Simulation summary

At the r2SCAN meta-GGA level, the rubidium zinc oxide Rb2Zn3O4 (C2/c) shows a bulk modulus B0 of 64 GPa.
At the r2SCAN meta-GGA level, W18O49 (purple tungsten oxide) (P2/m) shows a bulk modulus B0 of 213 GPa.
At the r2SCAN meta-GGA level, dravite (NaMg3Al6Si6O18(BO3)3(OH)4) shows a bulk modulus B0 of 128 GPa.
According to r2SCAN meta-GGA, BaGe2P2 (R-3m) has a bulk modulus B0 of 47 GPa.
According to r2SCAN meta-GGA, ZnTa2O6 (zinc tantalate) (R3) has a bulk modulus B0 of 157 GPa.
According to r²SCAN+U, rock-salt thulium(II) telluride (Fm-3m) (4f electrons in the valence) has a bulk modulus B0 of 41 GPa. When TmTe (Fm-3m) is measured, the bulk modulus is 38 GPa (single crystal, 300 K, from (c11+2c12)/3).
According to N12, BeTiIrAl (F-43m) has a bulk modulus B0 of 187 GPa.
At the r²SCAN+U level, the calcium manganese oxide Ca2MnO3 (Immm) shows a bulk modulus B0 of 128 GPa.
At the r²SCAN+rVV10 level, InGaAlSb3 (Imm2) shows a bulk modulus B0 of 53 GPa.
At the DFT (PBEsol) level, the La-Rh-Ag-In compound La3Rh2AgIn3 (P-62m) shows a bulk modulus B0 of 86 GPa.
According to SevenNet-l3i5 (machine-learned potential), ZrGe2 (zirconium digermanide) (P21/m) has a bulk modulus B0 of 109 GPa.
According to r2SCAN meta-GGA, the Sc-Co-Ag compound Sc4CoAg (F-43m) has a bulk modulus B0 of 79 GPa.
At the r²SCAN+rVV10 level, the magnesium manganese telluride Mg3MnTe4 (Pmn21) shows a bulk modulus B0 of 40 GPa.
According to SevenNet-0 (machine-learned potential), the rubidium yttrium scandium sulfide Rb2YScS4 (P2/m) has a bulk modulus B0 of 46 GPa.
At the r2SCAN meta-GGA level, MgCuGe (P4/nmm) shows a bulk modulus B0 of 83 GPa.
At the DFT (PBEsol) level, the Co-Al compound Co2Al3 (P-3m1) shows a bulk modulus B0 of 150 GPa.